crystal  space group  experimental value  theory  result
CrPd5Te  #123  -  r²SCAN  shear modulus 46.7 GPa; Young's modulus 126 GPa; Poisson ratio 0.35; density 10 g/cm³; hydrostatic bulk modulus 142 GPa; universal anisotropy index 0.76
CaIr6Si4  P-6m2  -  r²SCAN  shear modulus 111 GPa; Young's modulus 291 GPa; Poisson ratio 0.30; density 13.4 g/cm³; hydrostatic bulk modulus 247 GPa; universal anisotropy index 0.02
BaPtZn3  #74  -  r²SCAN  shear modulus 23 GPa; Young's modulus 62 GPa
YMg3Pt  #11  -  r²SCAN  shear modulus 22.8 GPa; Young's modulus 60.5 GPa; Poisson ratio 0.33; density 5.34 g/cm³; hydrostatic bulk modulus 58.0 GPa; universal anisotropy index 1.9
AgAuS  P21/m  AgAuS (petrovskaite): density = 9.44 g/cm³ (X-ray density)  r2SCAN+rVV10  shear modulus 12.2 GPa; Young's modulus 33.3 GPa; Poisson ratio 0.37; density 8.52 g/cm³; hydrostatic bulk modulus 39.0 GPa; universal anisotropy index 7.9
KFe4Sb12  #204  -  r²SCAN  shear modulus 53 GPa; Young's modulus 125 GPa
La4TeSeS2  #10  -  r2SCAN+rVV10  shear modulus 37.4 GPa; Young's modulus 96.1 GPa; Poisson ratio 0.29; density 6.12 g/cm³; hydrostatic bulk modulus 74.9 GPa; universal anisotropy index 2.5
Mg5Be7As8  #12  -  r2SCAN+rVV10  shear modulus 49 GPa; Young's modulus 123 GPa
Au2Al2Bi  #139  -  r²SCAN  shear modulus 31.4 GPa; Young's modulus 85.1 GPa; Poisson ratio 0.36; density 10.9 g/cm³; hydrostatic bulk modulus 97.6 GPa; universal anisotropy index 0.87
Ta3NbGa2C2  #156  -  r²SCAN  shear modulus 120 GPa; Young's modulus 300 GPa; Poisson ratio 0.26; density 11.6 g/cm³; hydrostatic bulk modulus 204 GPa; universal anisotropy index 0.30
ScZrSe  Cmcm  -  r²SCAN  shear modulus 53.4 GPa; Young's modulus 133 GPa; Poisson ratio 0.25; density 5.45 g/cm³; hydrostatic bulk modulus 88.2 GPa; universal anisotropy index 0.59
MgIr3Al2  #123  -  r²SCAN  shear modulus 128 GPa; Young's modulus 319 GPa; Poisson ratio 0.25; density 13.1 g/cm³; hydrostatic bulk modulus 211 GPa; universal anisotropy index 0.03